Computed values

Q: What does r2SCAN give for Sr2Ru3B5 (C2)?
A: The CIE 1976 lightness is 70, the a* (CIELAB colour) is -2, the CIE b* is 0.00 and the C* (CIELAB color) is 2.